Computed values

Compound, Space group, Functional, Result
SrBe2N2, I4/mcm, r2SCAN+rVV10, total magnetic moment 0.00 μB/formula unit
BiCuP2Se6, P-31c, HSE06+D3, net moment per formula unit 0.00 μB